1. YSc3O5 [Cmcm, no. 63]: GGA-PBE cell volume V 429.5 Å³, number of formula units Z 4
2. TlGaSe2 [I4/mcm, no. 140]: HSE volume of the unit cell (16 atoms) 430.1 Å³
3. Ge5Te6 [R-3m, no. 166]: rev-vdW-DF2 unit cell volume (hexagonal axes) 902.2 Å³, number of formula units Z 3
4. Ti3Te [Pm-3m]: LDA unit cell volume (Z = 1) 66.36 Å³
5. Fe2CrO3F3 [R-3, no. 148]: r2SCAN+U volume of the conventional unit cell (hexagonal axes, Z = 12) 1243 Å³
6. GeSiC3 [Imm2, no. 44]: GGA-PBEsol unit-cell volume (20 atoms) 198.2 Å³
7. ordered AlTe0.5Se0.25S0.25 [P3m1, no. 156]: PBE+D3(BJ) volume of the unit cell 212.8 Å³, number of atoms in the cell 8
8. LaZn2 [P6/mmm, no. 191]: GGA-PBEsol cell volume V 64.44 Å³, number of atoms in the cell 3
9. HfSnS2Te2 [P3m1, no. 156]: r2SCAN+rVV10 unit cell volume (Z = 1) 164.7 Å³
10. RbBiO2 [C2/c, no. 15]: r2SCAN+rVV10 cell volume (Z = 4) 327.7 Å³
11. ordered Zn0.2Cd0.8S0.4Se0.6 [R3m, no. 160]: HSE cell volume (hexagonal axes) 792.0 Å³, number of atoms in the cell 30, volume per atom 26.40 Å³
12. La3Ga6Si5Ge [R3, no. 146]: r²SCAN conventional cell volume (hexagonal axes, Z = 3) 989.6 Å³
13. Ti2C [P-3m1, no. 164]: r²SCAN unit-cell volume (3 atoms) 39.84 Å³
14. InSbGeTe4 [R3m]: rev-vdW-DF2 cell volume (hexagonal axes) 638.3 Å³, number of formula units Z 3
15. Sr2CuO2BrI [I4mm, no. 107]: r²SCAN cell volume 310.1 Å³, number of atoms in the cell 14
16. In3AlSb2As2 [Amm2, no. 38]: r²SCAN unit cell volume 483.7 Å³, number of formula units Z 2, volume per atom 30.23 Å³
17. Mg2AuIn [Cmmm, no. 65]: GGA-PBEsol unit cell volume (8 atoms) 155.9 Å³
18. Fe2Co4InAl [R-3m, no. 166]: GGA-PBE unit cell volume (hexagonal axes) 299.4 Å³, number of formula units Z 3, volume per atom 12.47 Å³
19. Pr3GaC [Pm-3m]: SevenNet-l3i5 (machine-learned potential) unit cell volume 135.1 Å³, number of atoms in the cell 5
20. Pt4Co3NiGa4 [P-1, no. 2]: PET-OMat-S (machine-learned potential) cell volume V (Z = 1) 164.0 Å³
21. RhNi3 [Pm-3m, no. 221]: r2SCAN+rVV10 (remark: doubtful) unit cell volume 45.70 Å³, number of atoms in the cell 4
22. Y3RuI3 [P21/m, no. 11]: r²SCAN cell volume V (Z = 2) 456.8 Å³
23. Zn2CdS3 [Cmc21]: Stillinger-Weber (force field) conventional cell volume (Z = 4) 512.4 Å³
24. IrCu4Zn5 [P4/mmm, no. 123]: r²SCAN unit cell volume 126.8 Å³, number of atoms in the cell 10